Computed values

1. ordered SrHf0.5Zr0.5O3 [C2/m, no. 12]: PBE mixing energy relative to SrZrO3 and SrHfO3 in the Imma structure 0.264 meV atom⁻¹